Computed values

HSE06 predicts that Cs2AgBiCl6 double perovskite in Fm-3m (on the r2SCAN+rVV10 structure) has a calculated smallest direct gap of 3.83 eV.

HSE06 predicts that Ag3OsCl2F6 in C2/m has a calculated smallest direct gap of 2.07 eV.

optB88-vdW predicts that Ba2ZrS4 in I4/mmm has a calculated smallest direct gap of 0.78 eV.

HSE06 gives CaCu2F11 in I4/mcm a calculated smallest direct gap of 2.48 eV.

HSE06 gives PaAmO4 in P4/mmm a calculated smallest direct gap of 2.70 eV.

HSE06 gives CoAuS2 in R-3m a calculated smallest direct gap of 2.70 eV, a calculated E_g^SOC of 1.19 eV and a calculated minimum vertical band gap in the presence of SOC of 2.69 eV.

HSE06 gives LiSiS2 in P2/m a calculated smallest direct gap of 2.92 eV and a calculated E_g^SOC of 2.92 eV.

r²SCAN+rVV10 gives Rb6InAs3 in P21/m a calculated smallest direct gap of 0.74 eV.

HSE06 gives K2CdBr2Cl2 in Ama2 a calculated smallest direct gap of 4.96 eV.

HSE06 gives C11H6O4 in P-1 a calculated smallest direct gap of 3.87 eV and a calculated E_g^SOC of 3.84 eV.

HSE06 predicts that K2Mg3S4 in P2/c has a calculated smallest direct gap of 4.34 eV and a calculated E_g^SOC of 4.21 eV.

r²SCAN+rVV10 gives Cs3TlBr4 in P2/c a calculated smallest direct gap of 4.20 eV and a calculated E_g^SOC of 3.88 eV.

HSE06 predicts that SrH2Br4 in I-42d has a calculated smallest direct gap of 5.39 eV and a calculated E_g^SOC of 5.32 eV.

HSE06 gives Cs2PrSmS4 in P2/m (remark: 4f levels left out) a calculated smallest direct gap of 2.99 eV.

HSE06 predicts that Sr2ErGaS5 in Cmc21 (remark: 4f levels left out) has a calculated smallest direct gap of 2.88 eV.

revPBE predicts that Sn2P2S6 in Pc (remark: it relaxed far from the starting structure) has a calculated smallest direct gap of 2.70 eV.

HSE06 gives CuSnSeF in P4/nmm a calculated smallest direct gap of 1.99 eV, a calculated E_g^SOC of 1.23 eV and a calculated minimum vertical band gap in the presence of SOC of 1.90 eV.

HSE06 gives BaSc2Te4 in Pnma a calculated smallest direct gap of 1.04 eV.

r²SCAN+rVV10 predicts that NaLiAg2I4 in I-4 has a calculated smallest direct gap of 2.95 eV and a calculated E_g^SOC of 2.72 eV.

HSE06 gives NiFeSnO4 in Imma a calculated smallest direct gap of 1.75 eV and a calculated E_g^SOC of 1.63 eV.

r²SCANh predicts that BiInS2 in P21/m has a calculated smallest direct gap of 0.44 eV, a D_calc of 6.02 g/cm³ and an energy relative to the most stable decomposition products of 21 meV atom⁻¹.

HSE06 predicts that C16H24CaN6O10S4 in P-1 has a calculated smallest direct gap of 3.59 eV and a calculated E_g^SOC of 3.59 eV.

r²SCAN gives La4Ti3O8S4 in C2 a calculated smallest direct gap of 1.60 eV.

HSE06 predicts that SnTa2O6 in C2/c has a calculated smallest direct gap of 3.14 eV, a calculated E_g^SOC of 3.10 eV, a D_calc of 8.18 g/cm³ and an energy relative to the most stable decomposition products of -17 meV atom⁻¹.

HSE06 predicts that CaCu3Pt4O12 in Im-3 has a calculated smallest direct gap of 2.01 eV and a calculated E_g^SOC of 2.03 eV.

HSE06 gives CsKRuO4 in P21/m a calculated smallest direct gap of 2.70 eV.

HSE06 predicts that magnesium thiogallate (MgGa2S4) in C2/c has a calculated smallest direct gap of 3.22 eV and a calculated E_g^SOC of 3.22 eV.

r²SCAN predicts that Li2NpPuS4 in P2/m has a calculated smallest direct gap of 0.39 eV.

HSE06 predicts that lithium niobate-type magnesium titanate has a calculated smallest direct gap of 5.31 eV. Experimentally, MgTiO3 (R-3) has a band gap of 3.7 eV (298 K).

HSE06 predicts that BaSrSF2 in P3m1 has a calculated smallest direct gap of 3.97 eV.

r²SCAN+rVV10 gives C11H10BrNO2 in P21 a calculated smallest direct gap of 3.15 eV.

r²SCAN+rVV10 predicts that Li2ScNpCl8 in P2/m has a calculated smallest direct gap of 1.28 eV and a calculated E_g^SOC of 1.09 eV.